r2SCAN gives V6IrNi in Pm-3 a unit cell volume (8 atoms) of 103.9 Å³.

EAM (force field) gives Ti3Ni5 in Im-3m a unit cell volume (16 atoms) of 215.6 Å³.

rev-vdW-DF2 gives ScGe2SbSe5 in P3m1 a unit cell volume (Z = 1) of 217.1 Å³.

PBEsol predicts that Ag4CuNCl2 in Immm has a unit cell volume of 303.0 Å³, a number of atoms in the cell of 16 and a volume per atom of 18.94 Å³.

PBE gives Pr3AlC in Pm-3m a unit cell volume (Z = 1) of 123.9 Å³.

MACE-MPA-0+D3(BJ) (machine-learned potential) predicts that Cs5SeCl3 in P-62m has a unit cell volume of 496.4 Å³, a number of formula units Z of 1 and a volume per atom of 55.15 Å³.

PET-OMat-S (machine-learned potential) predicts that TiVCrN3 in P-3m1 has a unit cell volume of 108.5 Å³ and a number of atoms in the cell of 12.

r²SCAN+SOC gives Nb2AuC in R-3m a unit cell volume (hexagonal axes, 12 atoms) of 179.8 Å³.

r²SCAN+rVV10 gives jadarite (NaLiHSiB3O8) a unit cell volume (Z = 4) of 580.8 Å³.

mBEEF predicts that SnGeSe2 in R-3m (remark: doubtful: the cell isn't fully relaxed) has a unit cell volume (hexagonal axes) of 588.1 Å³, a number of formula units Z of 6 and a volume per atom of 24.51 Å³.

M06-SX gives LiHfRhSn in F-43m a unit cell volume (16 atoms) of 260.2 Å³.

r2SCAN predicts that LaIrSi in P213 has a unit cell volume of 263.3 Å³, a number of formula units Z of 4 and a volume per atom of 21.94 Å³.

r2SCAN predicts that Ta3Ru in P4/mmm has a unit cell volume (Z = 1) of 67.43 Å³.

HSE06 predicts that SrMgAu2In2 in P-3m1 has a unit cell volume (6 atoms) of 146.9 Å³.

r2SCAN gives Y2BeAlBO7 in P21 a unit cell volume (Z = 2) of 252.0 Å³.

PBE predicts that antifluorite Rb2Se in Fm-3m has a unit cell volume of 533.3 Å³ and a number of atoms in the cell of 12.

r²SCAN+rVV10 predicts that HfTaMoSe6 in Pm has a unit cell volume (Z = 2) of 408.8 Å³ and a volume per atom of 22.71 Å³.

HSE06 gives TiW2Co in Imm2 a unit cell volume of 118.6 Å³ and a number of atoms in the cell of 8.

r2SCAN gives Zn2Ga in I4/mmm a unit cell volume of 95.82 Å³ and a number of atoms in the cell of 6.

PBE predicts that zinc-blende GaSb in F-43m has a unit cell volume (8 atoms) of 240.2 Å³.

SevenNet-0+D3(BJ) (machine-learned potential) gives BiTaO4 in Cmc21 a unit cell volume (Z = 4) of 330.5 Å³ and a volume per atom of 13.77 Å³.

HSE06 predicts that IrGeP in Pmn21 has a unit cell volume of 94.13 Å³ and a number of atoms in the cell of 6.

PBEsol+U predicts that ilmenite-type CuVO3 in R-3 has a unit cell volume (hexagonal axes, 30 atoms) of 303.9 Å³.

PET-OMat-S (machine-learned potential) gives Mg3NH3 in Pm-3m a unit cell volume of 75.17 Å³ and a number of formula units Z of 1.